formula; symmetry; case; theory; surface energy [J/m²]
(010)-oriented B6Ta5 surface; Cmmm; terminated by B over Ta, Ta, B and B; r²SCAN; 3.26
(001)-oriented scheelite-type BiF4Li surface; -; 11.2 Å thin film; HSE; 0.50